Crystal	Space group	Theory	sum of IR intensities [km/mol]	Maximum polar-mode LO frequency ωLO [cm-1]
rhombohedral ZnIn2SnF6	R-3, no. 148	r2SCAN	4163	367